Within r2SCAN, La2Ga [Pnma] is found to have a volume-specific absorption cross-section σ_abs/V of a small sphere in H₂O (400–700 nm) of 13 μm²/μm³ and a volume-specific absorption cross-section σ_abs/V of a small sphere in H₂O (700–1350 nm) of 3.8 μm²/μm³. Within r2SCAN, La8CoRh2 [C2/m] is found to have a first-neighbor distance r(La–Co) of 2.63 angstrom and a first-neighbor distance r(La–Rh) of 2.87 angstrom. The point defect K(Au) in Au2(SeO3)2(SeO4) [Cmc21] was studied in r2SCAN+rVV10 with HSE06 band edges (remark: further charges may be stable), where its number of unpaired electrons per defect of charge +1 equals 1, its number of unpaired electrons per defect of charge -1 equals 1 and its number of unpaired electrons per defect of charge -2 equals 0.00. Within HSE06, NaSr3RuO6 [R-3c] is found to have a calculated smallest direct band-gap energy Eg,dir of 2.93 eV.